First-principles data

InGaBAlP4 [Pm, #6] by HSE06 -> unit cell volume 153.8 Å³, number of formula units Z 1
Sr2GaTaO6 [I4/m] by PBEsol -> unit-cell volume 243.5 Å³, number of atoms in the cell 20, volume per atom 12.18 Å³
wurtzite InP by PBEsol+D3(BJ) -> unit cell volume 98.49 Å³, number of atoms in the cell 4, volume per atom 24.62 Å³
YRu2B2 [I4/mmm] by r2SCAN -> unit cell volume (Z = 2) 147.4 Å³, volume per atom 14.74 Å³
brucite MgH2O2 [P-3m1] by PBE+rVV10L -> unit-cell volume (5 atoms) 40.43 Å³, volume per atom 8.085 Å³
HgCdSTe [P3m1, #156] by LDA -> unit-cell volume 116.0 Å³, number of atoms in the cell 4, volume per atom 29.00 Å³
SrV2O6 [C2/m, #12] by r²SCAN+rVV10 -> unit cell volume 494.3 Å³, number of formula units Z 4
Cs2SnI4Cl2 [C2/m, #12] by r2SCAN -> unit-cell volume (Z = 2) 761.0 Å³, volume per atom 42.28 Å³
MgPbMn2Te4 [R3m, #160] by PBEsol (remark: not the ground state) -> volume of the unit cell (hexagonal axes) 825.7 Å³, number of atoms in the cell 24
Ag2Au3Zn [P4/mmm, #123] by HSE06 -> conventional cell volume (Z = 1) 102.0 Å³
Ni3SnTe2 [P63/mmc] by r2SCAN -> conventional cell volume 213.6 Å³, number of formula units Z 2
Ca2CuBi [Immm, #71] by HISS -> conventional cell volume (Z = 2) 218.3 Å³, volume per atom 27.29 Å³
RbGeClF2 [P21/m, #11] by r²SCAN+rVV10 -> cell volume 226.6 Å³, number of formula units Z 2
Ga7P4As2Sb [R3m] by PET-OMAD-S+D3(BJ) (machine-learned potential) -> unit cell volume (hexagonal axes, 42 atoms) 892.6 Å³, volume per atom 21.25 Å³
HgZnSe2 [Cm] by WC -> cell volume 420.0 Å³, number of formula units Z 4, volume per atom 26.25 Å³
TiMoPd4 [C2/m, #12] by r2SCAN -> unit cell volume (12 atoms) 178.4 Å³
YBiTe [P4/nmm, #129] by PET-OMat-S (machine-learned potential) -> unit cell volume (Z = 2) 181.5 Å³
zinc-blende GaP [F-43m] by r2SCAN -> cell volume V (Z = 4) 162.1 Å³
BaSrBiSbO6 [Cm, #8] by MACE-MPA-0 (machine-learned potential) -> unit cell volume 316.1 Å³, number of formula units Z 2
α-Bi2O3 [P21/c, #14] by r²SCANh -> cell volume (20 atoms) 333.4 Å³
Ag2Ge5O8 [P21/c, #14] by r2SCAN -> unit cell volume 370.5 Å³, number of formula units Z 2
1T-HfS2 [P-3m1] by rev-vdW-DF2 -> unit cell volume 66.26 Å³, number of formula units Z 1
Zr3SiO8 [Amm2, #38] by SevenNet-l3i5 (machine-learned potential) -> unit cell volume 273.0 Å³, number of formula units Z 2
WNiCu2 [Pm, #6] by r2SCAN -> unit cell volume 989.6 Å³, number of atoms in the cell 80